Computed values

Compound; Symmetry; Functional; Unit cell volume (4 atoms) [Å³]; Volume per atom [Å³]
MoO2Te; P-1, triclinic; r²SCAN+U; 61.48; 15.37